r²SCAN+rVV10 predicts that Na₃Mg₂SbS₆ (space group C2/m) has a conventional cell volume (Z = 2) of 475.4 Å³.

r2SCAN predicts that Ti₆HfNb₂In₃ (space group Cmmm) has a cell volume V of 448.1 Å³ and a number of atoms in the cell of 24.